Within r²SCAN+D3(BJ), a neutral vacancy on the selenium sublattice (V_{Se}) in alpha-Bi2SeO5 (Aem2, no. 39) (32 atoms/cell) is found to have a mean outward shift of the defect site's first shell of neighbours of 0.517 Å and a largest shift of a host atom of 1.169 Å. Within r²SCAN+rVV10, a neutral vacancy on the selenium sublattice (V_{Se}) (site 4 of 4) in Sn3Ge5Se5Te3 (Cm, no. 8) (32 atoms/cell) is found to have a mean outward shift of the defect site's first shell of neighbours of -0.106 Å and a largest shift of a host atom of 1.006 Å. A neutral vacancy on the cadmium sublattice (V_{Cd}) (site 3 of 3) in Cd3Zn3SSe5 (P3m1, no. 156) (36 atoms/cell) was studied in DFT (r2SCAN), where its mean outward shift of the defect site's first shell of neighbours equals -0.227 Å and its largest shift of a host atom equals 0.291 Å. A neutral Ge-on-Mg antisite in YbMgGe (Pnma) (24-atom cell) was studied in DFT (r2SCAN), where its mean outward shift of the defect site's first shell of neighbours equals -0.017 Å and its largest shift of a host atom equals 0.256 Å.